formula  space group  case  functional  median MFP of heat-carrying phonons [nm]  median group velocity of heat-carrying phonons [km/s]  median relaxation time of heat-carrying phonons [ps]
NiP2S6  C2  T = 600 K  r²SCAN+rVV10  32  3.2  9.0
CaP2S6  C2/c  at 600 K  r²SCAN  1.7  2.0  1.0
olivine-type CaGeMgO4  -  T = 300 K  r²SCAN  44  3.5  11
BeTe  F-43m  at 300 K  r²SCAN  160  2.4  64
monoclinic double perovskite CoO6Sr2W  -  T = 300 K  r²SCAN+U  22  2.7  8.0
CdCu2In2Se5  Cm  T = 300 K  r²SCAN+rVV10  150  2.0  70
F6SiV  R-3  T = 300 K  r²SCAN+U  36  3.4  9.2
Ba2Fe4O11Sr2  Cmmm  T = 600 K  r²SCAN+U  10  3.3  2.5
CdGeIn2N4  I-42m  T = 300 K  r²SCAN  240  3.1  72
α-ZnP2  P43212  at 600 K  r²SCAN  170  3.2  52
Na6WO6  R-3  at 600 K  r²SCAN  7.5  3.0  2.4
ordered Ga0.75Al0.25P  I-42m  T = 300 K  r²SCAN  790  3.4  220
As3NSn2Zn2  C2  T = 300 K  r²SCAN  140  2.3  49
ordered Mg0.5Hg0.5Se  Cm  T = 300 K  r²SCAN+rVV10  6.7  1.6  3.9